Measured properties

composition, source, unit cell volume [Å³]
"FeTiO3 (ilmenite, R-3, hexagonal axes, Z = 6)", experimental, 315.7
"MgZn2 (C14, P63/mmc, 12 atoms per cell)", experimental, 202.4